Computed values

ZnCr2O7 [P21] was studied in HSE06 hybrid DFT, where its theoretical band gap equals 3.74 eV.

Within r2SCAN meta-GGA, LiGdO2 [No. 62] is found to have a mean on site force constant (Li) of 79 N/m, a mean on site force constant (Gd) of 233 N/m and a mean on site force constant (O) of 145 N/m.

In on V's site in InVO4 [Cmcm] was studied in r²SCAN with HSE06 band edges, where its transition level above valence band (+3/+2) equals 0.44 eV, its transition level below conduction band (+3/+2) equals 4.27 eV, its transition level above valence band (+2/+1) equals 1.75 eV and its transition level below conduction band (+2/+1) equals 2.96 eV.

Within r2SCAN meta-GGA, HoPt2 [No. 227] is found to have a bulk modulus of 184 GPa.

Within r2SCAN meta-GGA, Ag2AuSb [No. 123] is found to have a states at Fermi level with spin-orbit coupling of 0.30 per eV per atom.

YZrS [No. 129] was studied in r2SCAN meta-GGA (remark: metallic, and in good metals electrons carry most of the heat), where its bulk over shear modulus equals 1.79, its longitudinal sound speed equals 5.46 km/s, its transverse sound speed equals 3.09 km/s, its mean sound speed equals 3.44 km/s, its Debye temperature equals 361 K and its minimum lattice thermal conductivity equals 0.81 W/(m K).

Within r²SCAN+rVV10, Cs3Y2ScSe6 [No. 12] is found to have an energy above hull of 7 meV/atom, a cohesive energy of 4.60 eV/atom and a density of 4.91 g/cm³.

Within r²SCAN+rVV10 with HSE06 band edges, Sb2S3(100) (Pnma)/Bi2S3(100) (Pnma) is found to have a valence offset (film less substrate) of 0.324 eV.